First-principles data

## SrLaAl$_{4}$ [#216]
r2SCAN meta-GGA results
real permittivity ε′ at 633 nm: -5.2
imaginary part of the relative permittivity at 633 nm: 23

## Cu5GaGe [Cmcm]
r2SCAN meta-GGA results
real permittivity ε′ at 633 nm: -8.9
imaginary part of the relative permittivity at 633 nm: 13